DFT results

Compound & Space group & Theory & Mean hole mass [mₑ] \\
\hline
magnesium indium telluride & I-4 & r2SCAN+rVV10, without spin-orbit coupling, averaged at 300 K, over all directions & 0.74 \\
BaI2 & Fm-3m & r2SCAN, averaged at 300 K, over all directions & 0.77 \\
sodium metagallate & Pna2$_{1}$ & r2SCAN, averaged at 300 K, over all directions & 3.53 \\